r²SCAN run on Sc3Zr3MnAs2 (space group P-62m) finished: magnitude of the Zr quadrupole coupling constant = 12.0 MHz, highest Zr NQR frequency = 3.60 MHz, Vzz(Mn) = -1.09 ×10²¹ V/m², asymmetry parameter of the electric field gradient at Mn = 0.16, magnitude of the Mn quadrupole coupling constant = 8.67 MHz, highest Mn NQR frequency = 2.59 MHz
r²SCAN run on RuNi3La4Si4 (space group Pmm2) finished: theoretical density = 6.30 g/cm³, energy above the convex hull of competing phases = 68 meV atom⁻¹, crystal binding energy relative to isolated atoms = 5.26 eV per atom, total density of states (TDOS) at EF = 0.79 per eV per atom
G0W0@r2SCAN run on 1T-titanium ditelluride (space group P-3m1) finished: hot-electron inelastic mean free path at 5 eV calculated with G0W0 = 1.5 nm, inelastic lifetime τ of 2 eV holes in the G0W0 approximation = 6.4 fs, hole λ_inel (2 eV, G₀W₀) = 2.5 nm
r²SCAN run on BaPtTeO6 (space group P312) (remark: signs depend on the cell's orientation) finished: lattice contribution to the linear electro-optic coefficient r22 = 0.12 pm/V, lattice contribution to the linear electro-optic coefficient r41 = -0.17 pm/V
r²SCAN run on Al2Pd9Mn (space group P4/mmm) finished: 3d orbital population per Mn atom (occupied states) = 5.4, DOS-weighted average of E − EF over occupied Mn 3d states = -2.95 eV, 4d orbital population per Pd atom (occupied states) = 9.3, DOS-weighted average of E − EF over occupied Pd 4d states = -2.81 eV, 3p orbital population per Al atom (occupied states) = 1.9, DOS-weighted average of E − EF over occupied Al 3p states = -3.94 eV
PBEsol run on Ti2ZrHfAs2 (space group I4mm), at 2.5 GPa finished: lowest zone-center optical phonon frequency (negative if imaginary) = 107.6 cm^-1
HSE06 run on Ag6GeO8Se (space group I41/amd) finished: electronic contribution to the dielectric constant = 4.46, refr. index = 2.11, Δn = 0.010, normal-incidence reflectance below the band gap = 0.128, optical polarizability = 29.4 Å³ per formula unit
r²SCAN run on In4NiLa2Ge2 (space group I4/mmm) finished: V/N = 24 Å³ per atom
r²SCAN run on TaCsB2O6 (space group Pmn21) finished: Vzz(Cs) = -4.06 ×10²¹ V/m², asymmetry parameter of the electric field gradient at Cs = 0.58, magnitude of the Cs quadrupole coupling constant = 0.337 MHz, highest Cs NQR frequency = 0.070 MHz, Vzz(Ta) = -17.4 ×10²¹ V/m², asymmetry parameter of the electric field gradient at Ta = 0.19
r²SCAN run on HgPdTl2Cl6 (space group C2/m) finished: calculated lowest direct band-gap energy E_dir = 1.769 eV
r²SCAN run on NbNdNaKO5 (space group P4/nmm) finished: specific isochoric heat capacity cv at T = 298 K = 0.478 kJ/(kg K)
r²SCAN run on Pt2Y3 (space group R-3) finished: formation energy from the elements = -1.1 eV per atom